Simulation summary

Y2Ni2Ga7Ge in I4mm / r²SCAN / shear modulus 53 GPa / Young's modulus 134 GPa
MgCd4Te5 in #119 / r2SCAN+rVV10 / shear modulus 13 GPa / Young's modulus 36 GPa